Computed values

When Ag$_2$CuF$_6$ in P2$_1$/c is calculated with r²SCAN, the crystallographic density D$_x$ is 5.37 g/cm^3, the crystal binding energy relative to isolated atoms is 3.13 eV atom⁻¹ and the density of states at the Fermi level is 0.36 per eV per atom.

When Cu$_6$P$_5$Sr$_2$ in I4/mmm is calculated with r2SCAN+rVV10, the crystallographic density D$_x$ is 5.82 g/cm^3, the energy above the convex hull of competing phases is 9 meV per atom, the crystal binding energy relative to isolated atoms is 4.11 eV atom⁻¹ and the density of states at the Fermi level is 0.19 per eV per atom.

We ran r²SCAN on double perovskite Ca2MnReO6 in P21/c and found that its crystallographic density D$_x$ is 5.93 g/cm^3, its energy above the convex hull of competing phases is 0 meV per atom and its crystal binding energy relative to isolated atoms is 5.71 eV atom⁻¹.

We ran r²SCAN on LiP$_2$ScZn in P3m1 and found that its crystallographic density D$_x$ is 3.54 g/cm^3, its energy above the convex hull of competing phases is 54 meV per atom and its crystal binding energy relative to isolated atoms is 3.79 eV atom⁻¹.